Computed values

HSE06 + SOC predicts that orthorhombic ruthenium(III) bromide (RuBr3) in Pmmn has a thermoelectric power of the undoped crystal parallel to the a axis at 600 K of -753 μV/K, a thermoelectric power of the undoped crystal parallel to the a axis at 900 K of -518 μV/K, an intrinsic c-axis thermopower at 600 K of -455 μV/K and an intrinsic c-axis thermopower at 900 K of -261 μV/K.
r²SCAN + SOC predicts that triclinic Cs2PSe5 in P-1 has an intrinsic Seebeck coefficient along the direction of highest electrical conductivity at 900 K of -920 μV/K and a 900 K undoped thermopower along the axis of third-highest σ of 295 μV/K.
r²SCAN + SOC predicts that TaTc in Pm-3m (remark: The undoped crystal's own electrons and holes change the coefficient by 10 μV/K or more up to 10²¹ per cm³ at 300 K, up to 10²¹ at 600 K and up to 10²¹ at 900 K, and the second set's often at heavier doping and lower temperature too. Those values hang on the overlap, and on giving electrons and holes the same relaxation time. HSE06 gives these bands no gap) has a Seebeck coefficient at zero doping and T = 300 K of 3 μV/K, a Seebeck coefficient at zero doping and T = 600 K of 6 μV/K and a Seebeck coefficient at zero doping and T = 900 K of 9 μV/K.
r²SCAN + SOC predicts that cubic ordered Cd0.75Zn0.25Te in P-43m has a Seebeck coefficient at zero doping and T = 600 K of -618 μV/K and a Seebeck coefficient at zero doping and T = 900 K of -401 μV/K.